With r2SCAN, we obtain for Ru2TiTa [P4/mmm, #123] a density ρ of 11.91 g/cm^3, a ⟨d_NN⟩ of 2.678 angstrom, a lattice parameter along the a axis of 3.089 angstrom, a lattice constant c of 6.298 angstrom and a mean bond length between the Ti site and its 12 nearest neighbours of 2.804 angstrom.

Calculations on Rb2Bi2ZrSe6 [P-31m] with r2SCAN+rVV10 yield a density ρ of 5.42 g/cm^3, an E_hull (compound itself excluded from the hull) of 4 meV/atom and a cohesive energy of the solid of 3.72 eV atom⁻¹.

Calculations on SbNH3Cl7 [P1, #1] with r2SCAN yield a density ρ of 2.47 g/cm^3, an E_hull (compound itself excluded from the hull) of 73 meV/atom and a cohesive energy of the solid of 2.59 eV atom⁻¹.

With PBE, we obtain for ThFe8Al4 [I4/mmm] a density ρ of 7.17 g/cm^3, an E_hull (compound itself excluded from the hull) of 3 meV/atom, a cohesive energy of the solid of 4.81 eV atom⁻¹ and a total DOS at the Fermi energy of 0.97 per eV per atom.